DFT (r2SCAN) predicts that Ta2Co9Ga (P-3m1) has a net moment of 7.87 μB/formula unit. DFT (r2SCAN) predicts that Ho3IrB7 (#63) (remark: 4f moments left out) has a net moment of 0.00 μB/formula unit. DFT (r2SCAN) predicts that LuInSe2 (#166) has a net moment of 0.00 μB/formula unit. DFT (PBEsol) predicts that Ti2MnRu3 (#123) (remark: another spin order may be lower) has a net moment of 3.26 μB/formula unit. DFT (r2SCAN) gives CoNi4Be8 (#12) a net moment of 0.00 μB/formula unit. DFT (r2SCAN) predicts that YbFe2Ge2 (#139) has a net moment of 5.14 μB/formula unit. DFT (r2SCAN) predicts that Th7Si3 (#186) has a net moment of 0.00 μB/formula unit. DFT (r2SCAN) gives Ca3La5 (#123) a net moment of 0.00 μB/formula unit.